Simulation summary

With r2SCAN meta-GGA, we obtain for Ba$_{2}$MnO$_{3}$ (P$\bar{3}$m1) a net magnetization of 0.83 μB/atom.
With r2SCAN meta-GGA, we obtain for Co$_{3}$Rh$_{4}$ (I4/mmm) a free-carrier plasma frequency of 6.44 eV, a Fermi velocity v$_{F}$ (rms) of 4.61 ×10⁵ m/s, a ρ$_{0λ}$ product of 6.31 ×10⁻¹⁶ Ω m², a ħω_p,min of 5.14 eV, a maximum plasma frequency of 7.00 eV and a best-axis ρλ of 5.19 ×10⁻¹⁶ Ω m².
Calculations on YAlS3 (Pnma) with r2SCAN meta-GGA yield a lattice vibrational free energy at 50 K of 42 meV atom⁻¹, a lattice vibrational free energy at 100 K of 40 meV atom⁻¹, a lattice vibrational free energy at 200 K of 26 meV atom⁻¹, a lattice vibrational free energy at 298 K of 3 meV atom⁻¹, a lattice vibrational free energy at 600 K of -108 meV atom⁻¹ and a lattice vibrational free energy at 1000 K of -315 meV atom⁻¹.
Calculations on NiPt (Pmma) (at 9 GPa) with DFT (PBEsol) yield a volume per atom of 12.4 Å3/atom.
Calculations on a N interstitial defect ($\mathrm{N_{i}}$) in amorphous O$_{0.6364}$La$_{0.1818}$Si$_{0.1818}$ (mean over sites) with HSE06 hybrid DFT (remark: this method failed its lab check; a learned potential made the glass) yield an effective Hubbard correlation energy U of the defect in the 0 charge state of 0.45 eV, an effective Hubbard correlation energy U of the defect in the -1 charge state of 0.68 eV and an effective Hubbard correlation energy U of the defect in the -2 charge state of -1.03 eV.
Calculations on LiLa$_{2}$Pt$_{4}$Ge$_{3}$ (P$\bar{4}$m2) with r2SCAN meta-GGA yield a La 5d projected DOS at the Fermi level (states/eV per La atom) of 0.65, a La 4f projected DOS at the Fermi level (states/eV per La atom) of 0.079, a Pt 5d projected DOS at the Fermi level (states/eV per Pt atom) of 0.33, a Ge 4s projected DOS at the Fermi level (states/eV per Ge atom) of 0.035 and a Ge 4p projected DOS at the Fermi level (states/eV per Ge atom) of 0.40.
Calculations on KBe$_{3}$VF$_{9}$ (P$\bar{6}$c2) with r2SCAN+U yield an average QTAIM atomic volume of K of 20.7 Å³, an average QTAIM atomic volume of Be of 1.3 Å³, an average QTAIM atomic volume of V of 10.5 Å³ and an average QTAIM atomic volume of F of 15.6 Å³.
Calculations on a Cl interstitial defect ($\mathrm{Cl_{i}}$) in amorphous O$_{0.6}$In$_{0.4}$ (mean over sites, Fermi level at the valence band's top, against Cl2 molecules) with HSE06 hybrid DFT (remark: this method failed its lab check; a learned potential made the glass) yield a defect formation enthalpy in charge state +1 of 0.09 eV, a defect formation enthalpy in charge state 0 of 1.86 eV and a defect formation enthalpy in charge state -1 of 2.93 eV.
With r2SCAN meta-GGA, we obtain for YNi$_{2}$Ge (R$\bar{3}$m) a R(450 nm) of 44 %, a R(550 nm) of 54 %, a R(633 nm) of 61 % and a R(650 nm) of 61 %.
With r2SCAN meta-GGA, we obtain for Ag$_{2}$GeO$_{4}$ (Fddd) an electron effective mass along c of 0.57 mₑ, an electron effective mass along the a axis of 0.81 mₑ and an electron effective mass along the b axis of 28 mₑ.
With r2SCAN meta-GGA, we obtain for MoMnCo$_{21}$B$_{6}$ (F$\bar{4}$3m) a molybdenum electric field gradient (V$_{zz}$) of 0.00 ×10²¹ V/m², a manganese electric field gradient (V$_{zz}$) of 0.00 ×10²¹ V/m², a boron electric field gradient (V$_{zz}$) of 0.34 ×10²¹ V/m², a B quadrupolar asymmetry parameter η$_{Q}$ of 0.13, a B NQCC (absolute value) of 0.338 MHz and a B NQR frequency ν$_{NQR}$ (highest line) of 0.169 MHz.
Calculations on TaNiGa (F$\bar{4}$3m) with r2SCAN meta-GGA yield a pressure coefficient of the band gap dE_g/dP of -1.9 meV/GPa, a calculated slope of E$_{g}$ versus the natural logarithm of volume of 0.35 eV, a calculated volume deformation potential of the minimum direct band gap of 0.35 eV and a modulus of hydrostatic compression of 183 GPa.
With PBEsol+DMFT, we obtain for a Ta-on-Ti substitution (TaTi) in Mg$_{2}$ZrTiO$_{6}$ (P4mm) (1 in 4) a maximum dynamically screened moment of a d shell in the paramagnetic state of 0.205 μB and a highest instantaneous on-site magnetic moment of the d electrons of 1.244 μB.
With r2SCAN with HSE06 band edges, we obtain for C on O's site in Ag2Ta4O11 (R-3c) (site 36f at 0.03 0.28 0.53) (remark: further charges may be stable) an E(4+/2-) - E$_{VBM}$ of 2.33 eV and an E$_{CBM}$ - E(4+/2-) of 1.80 eV.
With r2SCAN meta-GGA, we obtain for RhIrO$_{4}$ (I4$_{1}$md) a ρλ product along the least favorable axis of 14.4 ×10⁻¹⁶ Ω m².
With r2SCAN+rVV10, we obtain for C$_{4}$N$_{4}$S$_{3}$ (Pbcn) a formation energy relative to the convex hull of 564 meV atom⁻¹, an atomization energy per atom of 4.84 eV atom⁻¹ and a mass density of 1.96 g/cc.